Formula & Space group & Method & Result \\
\hline
F7 Rb3 Ta1 & Cm & r2SCAN shifted to the HSE06 gap & refractive index nb at 589 nm 1.46; 589 nm refractive index along an indicatrix axis inclined at 8° to a 1.47; n(589 nm) nearly ⊥ ab 1.52 \\
Rb3 Se6 U2 Y1 & C2/m & r2SCAN+rVV10 shifted to the HSE06 gap & index of refraction at 35° to the b-axis for a wavelength of 589 nm 2.08; 589 nm refractive index along an indicatrix axis inclined at 36° to a 2.25; n(589 nm) at 29° from c 2.22 \\